Calculations on BaTi2Bi2 (I4/mmm) with r2SCAN meta-GGA yield a bulk modulus of 43 GPa.